| Formula | Symmetry | System | experiment | Functional | Remark | Result |
|---|---|---|---|---|---|---|
| monoclinic strontium acetylide (SrC2) | - | - | - | r²SCAN+rVV10, harmonic | - | upper bound over lower bound of the lowest forbidden phonon frequency range (DFT-r2SCAN, 1 if there is none) 5.33; vibrational zero-point energy at the r²SCAN level 71.5 meV per atom; vib. entropy (298 K, r2SCAN) 81.6 J/(mol K) |
| NaCl-type indium(II) telluride (InTe) | - | - | InTe (I4/mcm): formation enthalpy = -17.2 kcal/mol (298 K); InTe (tetragonal, I4/mcm): density = 6.29 g/cm³ | r²SCAN+rVV10 | - | ΔE_hull 48 meV per atom; cohesive energy of the solid 2.97 eV atom⁻¹; DOS at the Fermi level 0.45 per eV per atom; band-structure Sommerfeld coefficient γ_band 2.10 mJ/(mol K²); ρ 6.79 g cm⁻³; spin-orbit-corrected formation energy per atom -0.385 eV atom⁻¹ |
| Y2Pt2Sn | Cmmm | - | - | r2SCAN | - | ΔE_hull 72 meV per atom; cohesive energy of the solid 5.75 eV atom⁻¹; DOS at the Fermi level 0.50 per eV per atom; band-structure Sommerfeld coefficient γ_band 5.85 mJ/(mol K²); ρ 10.13 g cm⁻³; spin-orbit-corrected formation energy per atom -1.155 eV atom⁻¹ |
| VRuSi | I4mm | - | - | PBEsol+DMFT | - | Sommerfeld coefficient γ 5.172 mJ/(mol K²) |
| TiNiCo4 | F-43m | - | - | PBEsol+DMFT | - | Sommerfeld coefficient γ 80.10 mJ/(mol K²) |
| Mn2NiAl | I-4m2 | - | - | r2SCAN | - | ΔE_hull 31 meV per atom; cohesive energy of the solid 3.99 eV atom⁻¹; DOS at the Fermi level 0.35 per eV per atom; band-structure Sommerfeld coefficient γ_band 3.28 mJ/(mol K²); ρ 6.42 g cm⁻³ |
| Sr2CuO3 | Immm | +2% biaxial strain in the (010) plane, other dimensions held | - | PBEsol+DMFT | - | Sommerfeld coefficient γ 2.922 mJ/(mol K²) |
| La3ZnSn2 | Cmcm | element: Zn | - | PBEsol, harmonic | - | ω_upper/ω_lower for the first phonon band gap (PBEsol, 1 if none) 1; phonon zero-point energy (ZPE) with the PBEsol functional 18.2 meV per atom; vibrational entropy at 298 K (PBEsol) 274.2 J/(mol K); mean vibration frequency ⟨ω⟩ of zinc atoms with the PBEsol functional 110 cm⁻¹; PBEsol average force constant of zinc 51 N/m; DFT-PBEsol per-axis ⟨u²⟩^(1/2) of Zn at T = 0 K 0.052 Å |
| Au6InGe2 | C2/m | - | - | r2SCAN | - | ΔE_hull 77 meV per atom; cohesive energy of the solid 3.40 eV atom⁻¹; DOS at the Fermi level 0.29 per eV per atom; band-structure Sommerfeld coefficient γ_band 6.03 mJ/(mol K²); ρ 13.45 g cm⁻³; spin-orbit-corrected formation energy per atom 0.010 eV atom⁻¹ |
| ZnNbF6 | P312 | - | - | r2SCAN | - | vibrational contribution to the entropy at 50 K 17.6 J/(mol K); vibrational contribution to the entropy at 100 K 60.0 J/(mol K); vibrational contribution to the entropy at 200 K 141.6 J/(mol K); vibrational contribution to the entropy at 298 K 204.8 J/(mol K); vibrational contribution to the entropy at 600 K 332.0 J/(mol K); vibrational contribution to the entropy at 1000 K 431.2 J/(mol K) |
| Pt6Cu3Al | P21/m | - | - | r2SCAN | - | ΔE_hull 38 meV per atom; cohesive energy of the solid 5.30 eV atom⁻¹; DOS at the Fermi level 0.59 per eV per atom; band-structure Sommerfeld coefficient γ_band 13.9 mJ/(mol K²); ρ 16.43 g cm⁻³; spin-orbit-corrected formation energy per atom -0.349 eV atom⁻¹ |
| calcium pyrovanadate (Ca2V2O7) | Ima2 | - | Ca2V2O7 (P-1): heat capacity = 208.8 J/(mol K) (296.03 K) | a learned potential, harmonic, at constant volume, without any electrons' part, on a structure that the potential relaxed and DFT didn't | - | lattice specific heat C_v at 298 K (harmonic phonons, ML potential) 205 J/(mol K) |
| Zr2O | P312 | - | - | r2SCAN | - | ΔE_hull 28 meV per atom; cohesive energy of the solid 6.70 eV atom⁻¹; DOS at the Fermi level 0.39 per eV per atom; band-structure Sommerfeld coefficient γ_band 2.76 mJ/(mol K²); ρ 6.86 g cm⁻³ |
| VRhGa2 | P4/mmm | - | - | r2SCAN | - | ΔE_hull 75 meV per atom; cohesive energy of the solid 4.39 eV atom⁻¹; DOS at the Fermi level 0.67 per eV per atom; band-structure Sommerfeld coefficient γ_band 6.32 mJ/(mol K²); ρ 8.62 g cm⁻³ |
| Zr6C2O | Pnnm | - | - | r2SCAN | - | ΔE_hull 69 meV per atom; cohesive energy of the solid 6.90 eV atom⁻¹; DOS at the Fermi level 0.68 per eV per atom; band-structure Sommerfeld coefficient γ_band 14.40 mJ/(mol K²); ρ 6.48 g cm⁻³ |
| Fe2NbIn | P4/mmm | - | - | r2SCAN | - | ΔE_hull 148 meV per atom; cohesive energy of the solid 4.45 eV atom⁻¹; DOS at the Fermi level 0.55 per eV per atom; band-structure Sommerfeld coefficient γ_band 5.16 mJ/(mol K²); ρ 8.63 g cm⁻³ |
| potassium tetracyanidocuprate(I) (K3Cu(CN)4) | R3c | - | - | r2SCAN | - | isochoric heat capacity C_V at T = 50 K 80 J/(mol K); isochoric heat capacity C_V at T = 100 K 150 J/(mol K); isochoric heat capacity C_V at T = 200 K 217 J/(mol K); isochoric heat capacity C_V at T = 298 K 241 J/(mol K); isochoric heat capacity C_V at T = 600 K 264 J/(mol K); isochoric heat capacity C_V at T = 1000 K 280 J/(mol K) |
| wurtzite CdTe | P63mc | - | CdTe (cubic, F-43m): heat capacity = 50.4 J/(mol K) | r²SCAN+rVV10, harmonic, at constant volume | - | molar heat capacity at constant volume at 298 K (harmonic, r²SCAN) 48.6 J/(mol K) |
| Co13Ga3 | Amm2 | - | - | r2SCAN | - | ΔE_hull 49 meV per atom; cohesive energy of the solid 4.39 eV atom⁻¹; DOS at the Fermi level 0.46 per eV per atom; band-structure Sommerfeld coefficient γ_band 17.4 mJ/(mol K²); ρ 8.92 g cm⁻³ |
| a-Si40Te60 | - | - | - | r²SCAN+rVV10 | a learned potential made the glass | lattice vibrational entropy at 300 K 4.65 k_B per atom; ZPVE 33.9 meV per atom |
| Sc5MgIn6 | Immm | - | - | r2SCAN | - | ΔE_hull 23 meV per atom; cohesive energy of the solid 3.51 eV atom⁻¹; DOS at the Fermi level 0.49 per eV per atom; band-structure Sommerfeld coefficient γ_band 13.9 mJ/(mol K²); ρ 5.85 g cm⁻³ |
| MgCdNi4Ga2 | Cmmm | - | - | PBEsol+DMFT | - | Sommerfeld coefficient γ 12.728 mJ/(mol K²) |
| D03 Mg3Y | Fm-3m | - | - | PBEsol | - | lowest Γ-point phonon frequency excluding acoustic modes (imaginary reported as negative) 175.2 cm⁻¹; direction-averaged CLTE at 300 K 17.90 ppm/°C; mean Gruneisen parameter ⟨γ⟩ (300 K) 1.387; C_p at 300 K 97.20 J/(mol K); absolute entropy at 298.15 K 132.84 J/(mol K) |
| HfTiB4 | P6/mmm | 1 + 1 superlattice | - | PBEsol+DMFT | - | Sommerfeld coefficient γ 1.758 mJ/(mol K²) |
| a-Sb58Ge5S37 | - | - | - | r²SCAN+rVV10 | a learned potential made the glass | lattice vibrational entropy at 300 K 4.91 k_B per atom; ZPVE 27.4 meV per atom |
| Pd6GeSb2 | P-62m | - | - | r2SCAN | - | ΔE_hull 8 meV per atom; cohesive energy of the solid 4.19 eV atom⁻¹; DOS at the Fermi level 0.48 per eV per atom; band-structure Sommerfeld coefficient γ_band 10.08 mJ/(mol K²); ρ 10.52 g cm⁻³; spin-orbit-corrected formation energy per atom -0.457 eV atom⁻¹ |
| MgPdCuGe | F-43m | - | - | r2SCAN | - | ΔE_hull 100 meV per atom; cohesive energy of the solid 3.69 eV atom⁻¹; DOS at the Fermi level 0.27 per eV per atom; band-structure Sommerfeld coefficient γ_band 2.56 mJ/(mol K²); ρ 7.57 g cm⁻³ |
| NiAg4Sn | C2/m | lattice fixed to that of PdAg4Sn | - | PBEsol+DMFT | - | Sommerfeld coefficient γ 8.892 mJ/(mol K²) |
| Ba2CoNi3P8 | P-4m2 | - | - | PBEsol+DMFT | - | Sommerfeld coefficient γ 21.83 mJ/(mol K²) |
| Ti5NiPd4 | P4/mmm | - | - | r2SCAN | - | ΔE_hull 26 meV per atom; cohesive energy of the solid 4.95 eV atom⁻¹; DOS at the Fermi level 0.89 per eV per atom; band-structure Sommerfeld coefficient γ_band 21.1 mJ/(mol K²); ρ 8.00 g cm⁻³ |
| dilithium metasilicate (Li2SiO3) | Cmc21 | - | heat capacity = 23.68 cal/(mol K) (298 K) | r²SCAN, harmonic, at constant volume | - | molar heat capacity at constant volume at 298 K (harmonic, r²SCAN) 97.2 J/(mol K) |
| LaPtSiN | P4/nmm | - | - | r2SCAN | - | ΔE_hull 20 meV per atom; cohesive energy of the solid 6.13 eV atom⁻¹; DOS at the Fermi level 0.37 per eV per atom; band-structure Sommerfeld coefficient γ_band 3.48 mJ/(mol K²); ρ 9.32 g cm⁻³; spin-orbit-corrected formation energy per atom -1.358 eV atom⁻¹ |